First-principles data

Q: What does WC give for hcp Cd (P63/mmc)?
A: The (ρλ)_ab is 13.40 10⁻¹⁶ Ω m² and the ρλ figure of merit for c-axis transport is 10.43 10⁻¹⁶ Ω m².

Task: estimate the r2SCAN result for InPd intermetallic (P-6m2).
Answer: (ρλ)_ab 9.673 10⁻¹⁶ Ω m² and ρλ figure of merit for c-axis transport 9.125 10⁻¹⁶ Ω m²

Task: estimate the r2SCAN result for rubidium nitride (RbN2) (I4/mmm) (same cell size and shape as RbO2).
Answer: (ρλ)_ab 20.21 10⁻¹⁶ Ω m² and ρλ figure of merit for c-axis transport 10.46 10⁻¹⁶ Ω m²

Q: What does r2SCAN give for Ti2CuAl intermetallic (P3m1)?
A: The (ρλ)_ab is 13.84 10⁻¹⁶ Ω m² and the ρλ figure of merit for c-axis transport is 50.34 10⁻¹⁶ Ω m².

Q: What does LDA give for PtAu (P4/mmm)?
A: The (ρλ)_ab is 6.576 10⁻¹⁶ Ω m² and the ρλ figure of merit for c-axis transport is 8.294 10⁻¹⁶ Ω m².

Task: estimate the PBEsol result for niobium carbide (Nb2C) (P-3m1) (under an applied pressure of 12 GPa).
Answer: (ρλ)_ab 15.47 10⁻¹⁶ Ω m² and ρλ figure of merit for c-axis transport 15.73 10⁻¹⁶ Ω m²

Task: estimate the RPBE result for hcp Mg (P63/mmc).
Answer: (ρλ)_ab 9.947 10⁻¹⁶ Ω m² and ρλ figure of merit for c-axis transport 8.954 10⁻¹⁶ Ω m²

Q: What does r2SCAN give for C2 Hf1 N1 Zr2 (P3m1)?
A: The (ρλ)_ab is 13.64 10⁻¹⁶ Ω m², the ρλ figure of merit for c-axis transport is 27.50 10⁻¹⁶ Ω m², the polycrystalline Poisson's ratio ν (Hill average) is 0.195, the longitudinal sound speed in the polycrystalline material is 7.503 km s⁻¹, the polycrystalline transverse sound velocity is 4.618 km s⁻¹ and the elastic Debye temperature θD is 652.1 K.

Q: What does r2SCAN give for TiAl intermetallic (I41/amd)?
A: The (ρλ)_ab is 26.08 10⁻¹⁶ Ω m² and the ρλ figure of merit for c-axis transport is 18.08 10⁻¹⁶ Ω m².

Task: estimate the PBEsol result for cobalt nickel germanide (CoNiGe2) (P4/mmm) (same cell size and shape as CoNiSi2).
Answer: (ρλ)_ab 7.426 10⁻¹⁶ Ω m² and ρλ figure of merit for c-axis transport 8.950 10⁻¹⁶ Ω m²

Q: What does r2SCAN give for Lu (P63/mmc) (+1% uniaxial strain along [0001])?
A: The (ρλ)_ab is 15.74 10⁻¹⁶ Ω m², the ρλ figure of merit for c-axis transport is 5.848 10⁻¹⁶ Ω m², the E_strain is 0.759 meV per atom and the longitudinal stress in uniaxial tension (+) or compression (−) is 0.838 GPa.

Task: estimate the RPBE result for PtCuAl intermetallic (P3m1).
Answer: (ρλ)_ab 8.434 10⁻¹⁶ Ω m² and ρλ figure of merit for c-axis transport 7.753 10⁻¹⁶ Ω m²

Task: estimate the PBEsol result for rock-salt NbC (Fm-3m) (+1.6% biaxial strain parallel to (001), zero out-of-plane strain).
Answer: (ρλ)_ab 7.266 10⁻¹⁶ Ω m², ρλ figure of merit for c-axis transport 7.257 10⁻¹⁶ Ω m², E_strain 13.63 meV per atom and mean in-plane normal stress in the tension-positive convention 11.85 GPa

Task: estimate the r2SCAN result for zirconium vanadium nitride (Zr2VN3) (P-3m1) (remark: doubtful).
Answer: (ρλ)_ab 7.847 10⁻¹⁶ Ω m², ρλ figure of merit for c-axis transport 10.65 10⁻¹⁶ Ω m², polycrystalline Poisson's ratio ν (Hill average) 0.262, longitudinal sound speed in the polycrystalline material 8.231 km s⁻¹, polycrystalline transverse sound velocity 4.677 km s⁻¹ and elastic Debye temperature θD 697.7 K

Q: What does PBEsol give for nickeline (NiAs)?
A: The (ρλ)_ab is 8.465 10⁻¹⁶ Ω m² and the ρλ figure of merit for c-axis transport is 7.621 10⁻¹⁶ Ω m².

Q: What does PBEsol give for B11 TiCu?
A: The (ρλ)_ab is 9.474 10⁻¹⁶ Ω m² and the ρλ figure of merit for c-axis transport is 13.85 10⁻¹⁶ Ω m².